Calculated properties

Y2FeAlO6 (Fm-3m) | LAK (remark: another spin order may be lower) | total spin moment: 1.0 μB/formula unit
SmBiTe3 (R3m) | HSE06+D3 (remark: 4f moments left out) | total spin moment: 0.00 μB/formula unit
monoclinic NaAgCuF4 (Pc, monoclinic) | PBE+D3 (remark: another spin order may be lower) | total spin moment: 1.00 μB/formula unit
monoclinic KCuFeF6 (Cc, monoclinic) | r2SCAN | total spin moment: 0.00 μB/formula unit
Fe4Pt (R-3m) | r2SCAN | total spin moment: 12.2 μB/formula unit
hexagonal PrPtP (P6_3/mmc, hexagonal) | r2SCAN (remark: 4f moments left out) | total spin moment: 0.00 μB/formula unit
EuIrPt (Imma) | WC | total spin moment: 6.64 μB/formula unit
rhombohedral Th2C (R-3m, rhombohedral) | r2SCAN | total spin moment: 0.17 μB/formula unit
orthorhombic SrPtPb (Pnma, orthorhombic) | r2SCAN | total spin moment: 0.00 μB/formula unit
monoclinic C10H12Cl2CuO6 (C2/c, monoclinic) | r2SCAN+rVV10 | total spin moment: 0.00 μB/formula unit
YFe3 (P63/mmc) | r2SCAN | total spin moment: 6.49 μB/formula unit
Sc3FeC4 (Immm) | r2SCAN | total spin moment: 0.00 μB/formula unit